[DFT (r2SCAN)] PdPtZn₆ [#123]: Im ε_inter at ħω = 3 eV = 8.9, Im ε_inter at ħω = 5 eV = 7.0
[DFT (r2SCAN)] HfTiNi [#63]: Im ε_inter at ħω = 3 eV = 14, Im ε_inter at ħω = 5 eV = 11
[DFT (r2SCAN)] NbCuSi [#62]: Im ε_inter at ħω = 0.5 eV = 75, Im ε_inter at ħω = 0.75 eV = 47, Im ε_inter at ħω = 1 eV = 33, Im ε_inter at ħω = 1.25 eV = 28, Im ε_inter at ħω = 1.5 eV = 22, Im ε_inter at ħω = 2 eV = 20
[DFT (r2SCAN)] Ba₂PdCu₃ [#69]: Im ε_inter at ħω = 3 eV = 9.0, Im ε_inter at ħω = 5 eV = 3.4
[DFT (r2SCAN)] FeCo₅ [#123]: Im ε_inter at ħω = 3 eV = 15, Im ε_inter at ħω = 5 eV = 4.4
[DFT (r2SCAN)] TiTaN [#123]: Im ε_inter at ħω = 0.5 eV = 50, Im ε_inter at ħω = 0.75 eV = 40, Im ε_inter at ħω = 1 eV = 33, Im ε_inter at ħω = 1.25 eV = 29, Im ε_inter at ħω = 1.5 eV = 22, Im ε_inter at ħω = 2 eV = 19
[DFT (r2SCAN)] CaAlSi [#194]: Im ε_inter at ħω = 0.5 eV = 1.7, Im ε_inter at ħω = 0.75 eV = 25, Im ε_inter at ħω = 1 eV = 22, Im ε_inter at ħω = 1.25 eV = 13, Im ε_inter at ħω = 1.5 eV = 12, Im ε_inter at ħω = 2 eV = 12
[DFT (r2SCAN)] Sc₈Sb₃PTe₄ [#166]: Im ε_inter at ħω = 3 eV = 9.9, Im ε_inter at ħω = 5 eV = 8.1